formula	space group	case	theory	proportion of states on the magnetic ions at the poorer edge of the DMFT band gap, defined as 0 if the gap is absent or set by a broad band [%]
TiFe2Sb	Fm-3m	double counting: fixed, bands: r2scan, kelvin: 600	r2SCAN+DMFT at 600 K with a fixed double counting	0.00
full-Heusler AlFeCo2	-	-	r2SCAN+DMFT at 600 K with a fixed double counting	0.00
ZrCoPdIn	F-43m	double counting: fixed, bands: r2scan, kelvin: 600	r2SCAN+DMFT at 600 K with a fixed double counting	0.00
Heusler Pd2TiSn	Fm-3m	double counting: fixed, bands: r2scan, kelvin: 600	r2SCAN+DMFT at 600 K with a fixed double counting	0.00
PtNi9	P4/mmm	double counting: fixed, bands: pbesol, kelvin: 600	PBEsol+DMFT at 600 K with a fixed double counting	0.00
Co15Fe2La2	R-3m	-	r2SCAN+DMFT at 600 K with a fixed double counting	0.00
AuNi3H	Pm-3m	double counting: fixed, bands: pbesol, kelvin: 600	PBEsol+DMFT at 600 K with a fixed double counting	0.00